Calculated properties

| Compound | Symmetry | Case | Functional | Sommerfeld constant [mJ/(mol K²)] |
|---|---|---|---|---|
| IrRuLaP2 | I-4m2 | - | PBEsol+DMFT | 4.170 |
| AlFeMnMo | F-43m | - | PBEsol+DMFT | 3.012 |
| AlCo | R-3m | - | PBEsol+DMFT | 2.106 |
| MgPt4PdSb | P4/mmm | +1.5% biaxial strain in the (001) plane, other dimensions held | PBEsol+DMFT | 5.439 |